crystal  symmetry  functional  result
ZnCuIr2Sc4  R-3m, rhombohedral  r²SCAN  E_above_hull 7 meV/atom; cohesive energy (E_coh) 5.22 eV atom⁻¹; density of states at the Fermi level 0.60 per eV per atom; unrenormalized Sommerfeld coefficient γ0 11.36 mJ/(mol K²); crystal density 8.45 g/cm³; energy of formation including the spin-orbit interaction -0.753 eV atom⁻¹
Hf4Fe3Ir  P4/mmm  PBEsol+DMFT  Sommerfeld constant 28.616 mJ/(mol K²)